Calculated properties

When CoPd2Al3 (space group P-3m1) is calculated with PET-OMAD-S (machine-learned potential), the unit cell volume is 79.14 Å³ and the number of formula units Z is 1.
We ran rev-vdW-DF2 on hexagonal Mo1 Se1 Te1 (space group P6̄m2) and found that its unit cell volume (Z = 2) is 136.8 Å³.
We ran r²SCAN on rhombohedral thallium chlorate (TlClO₃) (space group R3m) and found that its unit cell volume (hexagonal axes, 15 atoms) is 256.6 Å³ and its volume per atom is 17.11 Å³.
When YBiPdSe3 (space group Cmcm) is calculated with r2SCAN+rVV10, the unit cell volume is 585.6 Å³ and the number of atoms in the cell is 24.
We ran HSE on trigonal Ba3 Ga3 Ge2 O14 Ta1 (space group P321) and found that its unit cell volume (Z = 1) is 339.0 Å³.
We ran SevenNet-l3i5 (machine-learned potential) on berlinite (aluminum phosphate) (space group P3₂21) and found that its unit cell volume (Z = 3) is 248.0 Å³.
When ScVIr6 (space group P4/mmm) is calculated with PET-OMat-S (machine-learned potential), the unit cell volume is 117.8 Å³, the number of formula units Z is 1 and the volume per atom is 14.73 Å³.
We ran MACE-MPA-0 (machine-learned potential) on orthorhombic lead hafnate (PbHfO₃) (space group Ima2) and found that its unit cell volume (20 atoms) is 316.6 Å³.
When Fe5Pt4Mn (space group P4/mmm) is calculated with r²SCAN, the unit cell volume (Z = 1) is 137.9 Å³.
When tetragonal Bi4 Ga1 Pd15 (space group P4/mmm) is calculated with r²SCAN, the unit cell volume is 334.4 Å³, the number of formula units Z is 1 and the volume per atom is 16.72 Å³.
We ran GGA-PBEsol on tetragonal Hf1 O8 Zr3 (space group P4̄m2) and found that its unit cell volume is 132.2 Å³ and its number of formula units Z is 1.
When Mn2IrCo3Ga2 (space group P-4m2) is calculated with GGA-PBEsol, the unit cell volume (Z = 1) is 95.73 Å³.